DFT results

formula	symmetry	functional	result
ordered Ga0.5Al0.5P	Cm	MACE-MPA-0+D3(BJ) (machine-learned potential)	unit cell volume 487.6 Å³; number of atoms in the cell 24; volume per atom 20.32 Å³
BaSn3	Pm-3m	r2SCAN	unit cell volume 122.6 Å³; number of atoms in the cell 4; volume per atom 30.64 Å³
Co5Al2In	I4/mmm	MACE-MPA-0 (machine-learned potential)	unit cell volume (Z = 2) 199.2 Å³
Zr6IrBiSb	P-6	PBEsol	unit cell volume (9 atoms) 194.4 Å³